In0.4375Al0.5625As/GaAs0.25Sb0.75 on In0.4375Al0.5625As(001) by HSE06 with spin–orbit coupling => Ec(second layer) - Ec(first layer) 0.076 eV, Ev(first layer) - Ev(second layer) -1.009 eV, theoretical band gap of the first layer 1.589 eV, theoretical band gap of the second layer 0.656 eV
β-(AlxGa1−x)2O3 (x = 0.125)/β-AlInxGa1−xO3 (x = 0.5), strained to β-Ga2O3 (−201) by a dielectric-dependent hybrid with spin–orbit coupling => Ec(second layer) - Ec(first layer) 0.132 eV, theoretical band gap of the first layer 5.247 eV, theoretical band gap of the second layer 5.128 eV
ZnxMg1−xSe (x = 0.75)/Ge, strained to AlAs (110) by HSE06 with spin–orbit coupling (remark: this method failed a lab check: barrier for electrons) => Ec(second layer) - Ec(first layer) -0.148 eV
GaAs1−xPx (x = 0.9375)/GaAs1−xPx (x = 0.5625), strained to GaAs0.5625P0.4375 (001) by HSE06 with spin–orbit coupling => Ec(second layer) - Ec(first layer) 0.205 eV, Ev(first layer) - Ev(second layer) -0.125 eV, theoretical band gap of the first layer 1.88 eV, theoretical band gap of the second layer 1.96 eV